First-principles data

crystal; space group; theory; remark; net moment [μB per atom]
Sr3Al2P4; C2/c; DFT (PBE); -; 0.0
LiCeRu; Pnma; r2SCAN meta-GGA; -; 0.0
K2AgCuF6; I4/mmm; r2SCAN meta-GGA; -; 0.0
PbAl2S4; I422; DFT (PBEsol); -; 0.0
CsFeF4; I-42m; r2SCAN+U; the magnetic order is undecided; 0.8
MgGaBr3; R-3; vdW-DF3-opt2; -; 0.0
Li2OsIr4Zn; P-6m2; r2SCAN meta-GGA; -; 0.0
CsMnHfAsS2; Cmcm; r2SCAN meta-GGA; -; 0.0
LuOCl; R-3m; optB86b-vdW; -; 0.0
Fe6GaSn; Fm-3m; DFT (PBE); -; 1.7
KYGeS4; P21; r2SCAN+rVV10; -; 0.0
α-silver antimony disulfide; C2/c; r2SCAN meta-GGA; -; 0.0
Ca3Ga5; Cmcm; r2SCAN meta-GGA; -; 0.0
Al3BO6; Pnma; r2SCAN meta-GGA; -; 0.0
CaMn3Si2; P6/mmm; r2SCAN meta-GGA; -; 0.0
BaAl4; I4/mmm; r2SCAN meta-GGA; -; 0.0
Na2Ca2NF3; R-3m; r2SCAN meta-GGA; -; 0.0
trivanadium heptaoxide; P63/m; r2SCAN meta-GGA; -; 0.1
HP3-silicon(IV) sulfide; -; r2SCAN meta-GGA; -; 0.0
LaYCl6; P-1; r2SCAN meta-GGA; -; 0.0
Na2ZnSe2; Ibam; DFT (PBEsol); -; 0.0
NaGaSi2O6; P-4; r2SCAN meta-GGA; -; 0.0
RbLiP2S6; C2; r2SCAN meta-GGA; -; 0.0
HoAu; Pm-3m; DFT (PBE); 4f moments left out; 0.0